Computed values

* SnSc2Te4 (space group Cmmm, #65): r2SCAN (remark: without LO-TO splitting) top zone-centre optical mode 214 cm-1
* CaAg2Zn3 (space group P6/mmm): r2SCAN reflectance dip wavelength 420 nm, R at the reflectance dip 47 %
* Na2LuMoO8P (space group Ibca, #73), interstitial oxygen (O_i): r²SCAN with HSE06 band edges (2+/+) CTL above the VBM 0.48 eV, (2+/+) CTL below the CBM 5.23 eV, (+/0) CTL above the VBM 1.51 eV, (+/0) CTL below the CBM 4.21 eV, (0/−) CTL above the VBM 3.29 eV, (0/−) CTL below the CBM 2.42 eV
* Co16Nb15TiGe12Si4 (space group R3m, #160): r2SCAN mean E_vac for a set of vacancies 2.84 eV
* chalcopyrite AgGaS2 (space group I-42d), Ga vacancy: HSE06 (remark: further charges may be stable) (3+/+) CTL above the VBM 0.03 eV, (3+/+) CTL below the CBM 2.25 eV, (+/0) CTL above the VBM 1.07 eV, (+/0) CTL below the CBM 1.21 eV, (0/2−) CTL above the VBM 1.20 eV, (0/2−) CTL below the CBM 1.08 eV
* Ga3RuSc3Si2 (space group P-62m, #189): r2SCAN n(Sc 3d) per atom summed over filled states 1.9, centre of gravity of the occupied Sc 3d states with respect to the Fermi energy -2.18 eV, n(Ru 4d) per atom summed over filled states 7.5, centre of gravity of the occupied Ru 4d states with respect to the Fermi energy -1.98 eV, n(Ga 4s) per atom summed over filled states 1.0, centre of gravity of the occupied Ga 4s states with respect to the Fermi energy -7.16 eV
* Au3PdSr4 (space group Pmm2, #25): r2SCAN E_form -0.77 eV atom⁻¹
* infinite-layer CuCaO2: r2SCAN (remark: may be too low, without LO-TO splitting) phonon cut-off frequency ν_max 631 cm-1
* AlBe2LiO4 (space group R-3m, #166): r2SCAN shear modulus μ 139 GPa, modulus of elasticity 331 GPa
* Pnma Ca2Si(100) on P4/nmm LaOCl(001): r²SCAN+rVV10 separation work 0.38 J/m^2, shortest interatomic distance across the interface 2.79 Å, interface dipole (ID) -0.33 eV
* TiSnTe6 (space group C2/m): r²SCAN+rVV10 convex hull distance ΔE_hull 9 meV/atom, atomisation energy per atom 3.30 eV atom⁻¹, mass density 6.22 g/cm^3, formation energy E_f calculated with spin–orbit coupling (SOC) -0.369 eV atom⁻¹
* CdBeO2 (space group I-42d, #122), at a pressure of 6 GPa: PBEsol mean atomic volume 10.0 Å³/atom
* Li2ThCl8 (space group C2/m): r²SCAN+rVV10 hole effective mass m_h* at 21° from the (001) normal 1.4 m_e, m_h* (∥ b) 4.5 m_e, m_h* at 4° from [10−1] 12 m_e
* HgP2 (space group Pna21): r2SCAN constant-volume specific heat capacity at 298 K 0.251 J/(g K)
* Ba5As2O2 (space group Ima2, #46): r²SCAN and r²SCAN+rVV10 ε_s 22.3
* Sn2ZnAuSr (space group I-4m2, #119): r2SCAN mean atomic volume 24.9 Å³/atom